Calculations on a (010) slab of KCuNpS3 (Cmcm) (K-terminated, with 2 S beneath, from the bulk band edges) with r2SCAN meta-GGA yield a surface electron affinity of 2.06 eV.
With r2SCAN meta-GGA, we obtain for a (132) slab of Cd4BeS5 (I-4) (S-terminated, with Cd4BeS3 beneath, from the bulk band edges) a surface electron affinity of 4.33 eV.
With HSE06 hybrid DFT, we obtain for a (001) slab of Ba3In2O6 (I4/mmm) (O-terminated, with Ba beneath, from the bulk band edges) a surface electron affinity of 2.87 eV.
With HSE06 hybrid DFT, we obtain for a (10-1) slab of C18H10Cl8CuF4N2S2 (P-1) (H-terminated, with Cl beneath, from the bulk band edges) a surface electron affinity of 3.25 eV.
With r2SCAN+U, we obtain for a (100) slab of Ca3MnFe2O8 (P21) (terminated by a half-occupied layer of O, with O beneath, from the bulk band edges) a surface electron affinity of 4.08 eV.
Calculations on a (11-2) slab of Ca2TeO5 (C2/c) (O-terminated, with 2 O beneath, from the bulk band edges) with HSE06 hybrid DFT yield a surface electron affinity of 3.51 eV.
With HSE06 hybrid DFT, we obtain for a (100) slab of KVO3 (Pbcm) (K-terminated, with O beneath, from the bulk band edges) a surface electron affinity of 1.48 eV.
Calculations on the (10-10) surface of Sc7Cl12 (R3) (ending in Cl over Cl, Cl (out of ScCl), Sc, Cl, Sc, Cl, Cl, Sc and Sc, from the bulk band edges) with r2SCAN meta-GGA yield a surface electron affinity of 3.72 eV.